Simulation summary

According to r2SCAN+U, Pu3Cs2O6 (C2/m) has a mean Bader basin volume (Cs) of 34.1 Å³, a mean Bader basin volume (Pu) of 18.6 Å³ and a mean Bader basin volume (O) of 16.7 Å³.
According to r2SCAN+rVV10, C17H18ClNO (P-1) has a formation energy of -0.1 eV per atom.
At the r2SCAN+rVV10 shifted to the HSE06 gap level, Sr6N3HI2 (P-3m1) shows a refractive index at 589 nm (across c) of 2.34 and a refractive index at 589 nm (along c) of 2.43.
At the DFT-PBEsol level, Ag2SrS2 (I4_1/amd) shows a hole mass (harmonic mean over directions) of 0.407 m_e.